* titanium tungsten carbide (Ti3WC4) (space group I4/mmm): r2SCAN average Ti Bader charge 1.78 e, average W Bader charge 1.80 e, average C Bader charge -1.78 e
* titanium (space group Ibam): r2SCAN volume-normalized absorption cross section of a small nanosphere in water (400–700 nm) 11 μm²/μm³, volume-normalized absorption cross section of a small nanosphere in water (700–1350 nm) 3.5 μm²/μm³
* C12H22O2 (space group P21): r2SCAN+rVV10 average C Bader charge 0.08 e, average H Bader charge 0.07 e, average O Bader charge -1.21 e
* Ni-Au-In compound NiAuIn2 (space group P-3m1): r2SCAN nickel electric field gradient (Vzz) -3.28 ×10²¹ V/m², EFG asymmetry (Ni) 0.00, absolute value of the nuclear quadrupole coupling constant of nickel 12.8 MHz, highest pure quadrupole resonance frequency of nickel 6.42 MHz, indium electric field gradient (Vzz) 11.6 ×10²¹ V/m², EFG asymmetry (In) 0.00
* MgHgO2 (space group C2/c), at 300 K: r2SCAN third-order anharmonic force in classically sampled thermal configurations as a percent of the harmonic force 17, four-phonon share of heat-carrying phonon scattering in per cent 9, wave-like tunneling share of κL in percent 3
* bixbyite indium sesquioxide (space group Ia-3), tin-fluorine pair (Sn_In–F_O): HSE06 Eb ((F_O-Sn_In)²⁺ formed from F_O⁺ + Sn_In⁺, positive means attraction) -0.60 eV
* La4GaSbO (space group Cmcm): r2SCAN+rVV10 average La Bader charge 1.27 e, average Ga Bader charge -1.81 e, average Sb Bader charge -1.85 e, average O Bader charge -1.43 e
* Mg2Hg2SSeTe2 (space group Cmm2): HSE06 calculated Eg (direct) 1.228 eV
* Ba2Pb2Cu2TaO8Cl (space group P4/mmm): r2SCAN shifted to the HSE06 gap refractive index for 589 nm light polarised normal to the c axis 2.51, refractive index n in the crystallographic c direction at λ = 589 nm 2.17
* Ta2PdTe5 (space group Cmcm): r2SCAN+rVV10 average Pd Bader charge -0.48 e, average Ta Bader charge 1.42 e, average Te Bader charge -0.47 e
* calcium silver mercury fluoride (Ca2AgHgF8) (space group P-1): r2SCAN calculated direct band gap 1.38 eV, bandgap calculated with spin–orbit coupling (SOC) 1.31 eV
* ScAgIn (space group P63/mmc): r2SCAN width of the hyperbolic frequency range 0.00 eV, mean imaginary dielectric constant ε₂ due to interband transitions at wavelengths of 800 to 2500 nm 15
* Cs5SnP3 (space group Pnma): r2SCAN high-frequency dielectric constant ε∞ (r2SCAN) 5.51
* Cs2Rb2AuI2Br (space group Cmmm): r2SCAN max. Γ phonon freq. (computed cell) 85.46 cm^-1, E_mix (ref. Cs2Rb2AuBr3 and Cs2Rb2AuI3, both Cmmm) 6.184 meV atom⁻¹
* MgGa (space group C2/m), +1.6% uniaxial strain along [001]: BEEF-vdW calculated band gap 0.00 eV
* Nb3W4Mo4 (space group C2/m): r2SCAN average Bader volume of Nb 14.4 Å^3, average Bader volume of W 17.7 Å^3, average Bader volume of Mo 16.3 Å^3
* barium chromium sulfide (BaCr2S4) (space group Pmmn): r2SCAN rms displacement of Ba along the a axis at 298 K 0.113 Å, root-mean-square displacement of barium atoms along b at 298 K 0.087 Å, rms displacement of Ba along c at 298 K 0.107 Å, rms displacement of Cr along the a axis at 298 K 0.075 Å, root-mean-square displacement of chromium atoms along b at 298 K 0.086 Å, rms displacement of Cr along c at 298 K 0.073 Å
* Sr2TeBr2 (space group R-3m), freestanding sheet, layer count 2: HSE06+D3 average nearest-neighbor distance ⟨dNN⟩ 3.121 Å
* C14 Laves phase SmRe2: r2SCAN single-crystal elastic constant C11 268 GPa, single-crystal elastic constant C12 184 GPa, single-crystal elastic constant C13 163 GPa, single-crystal elastic constant C33 270 GPa, single-crystal elastic constant C44 17.9 GPa
* Cs-K-Cd-Pb compound Cs3KCd2Pb2 (space group Pm): r2SCAN potassium electric field gradient (Vzz) 0.62 ×10²¹ V/m², EFG asymmetry (K) 0.98, absolute value of the nuclear quadrupole coupling constant of potassium 0.910 MHz, highest pure quadrupole resonance frequency of potassium 0.522 MHz, cadmium electric field gradient (Vzz) -22.7 ×10²¹ V/m², EFG asymmetry (Cd) 0.27
* Y-Sc-Ir-Pd compound YScIrPd (space group F-43m): r2SCAN occupation n_4d per Pd atom 9.3, occupied Pd 4d band center relative to the Fermi level -3.59 eV
* magnesium vanadium oxide (MgV8O20) (space group Pm): r2SCAN+rVV10 (remark: the magnetic order is undecided) total magnetic moment per atom 0.07 μ_B/atom
* vanadium hemicarbide (space group Pnma): r2SCAN volume-normalized absorption cross section of a small nanosphere in water (400–700 nm) 11 μm²/μm³, volume-normalized absorption cross section of a small nanosphere in water (700–1350 nm) 3.9 μm²/μm³
* Ti6CN (space group P-31c): r2SCAN SC gap 1.6 meV, superconducting gap spread 18 %, λL 150 nm, coherence length 9.8 nm, γ (with electron-phonon mass enhancement) 30 mJ/(K² mol of formula units), electronic density of states N(EF) for both spin directions 0.86 per eV per atom
* zinc beryllium oxide (Zn3BeO4) (space group Pmn21), chlorine-on-oxygen substitution, 4b site (0.22, 0.68, 0.6): r2SCAN with HSE06 band edges (remark: further charges may be stable) charge-state transition level (+/0) under the CBM 0.06 eV
* AgAlCl3I (space group P1): r2SCAN cell volume per atom 31.9 Å³ per atom
* rubidium hafnium tungsten oxide (Rb2HfW3O12) (space group R-3m): r2SCAN E_above_hull 13 meV atom⁻¹, E_coh 6.26 eV atom⁻¹, density ρ 6.47 g/cm³, heat of formation with spin-orbit effects included -2.595 eV atom⁻¹
* molybdenum(IV) fluoride (space group P42/mnm): r2SCAN+U+rVV10 c-axis hole effective mass 22 mₑ
* Fr3Sb2Br9 (space group P-3m1): r2SCAN+rVV10 shifted to the HSE06 gap calculated absorption onset relative to the band gap 0.05 eV, direct-transition absorption onset at α = 10 × 10⁴ cm⁻¹ 2.77 eV, α_dir(589 nm) 0.00 per μm, ideal PCE at 0.5 μm absorber thickness (direct transitions only) 12.6 %
* CaMn2SnO6 (space group R3): r2SCAN+U calculated direct band gap 1.05 eV
* cesium manganese sulfide (Cs4MnS4) (space group P42/nmc): r2SCAN+rVV10 shifted to the HSE06 gap static index of refraction (electronic only) 2.13, electronic dielectric constant 4.55, real part of the complex refractive index at 589 nm 2.19, long-wavelength birefringence 0.154, birefringence Δn at 589 nm 0.550, direct-transition absorption onset at α = 1 × 10⁴ cm⁻¹ 1.08 eV
* Ni-Pd-Cu compound NiPd2Cu (space group P4/mmm): r2SCAN + SOC spin-only magnetisation 0.31 T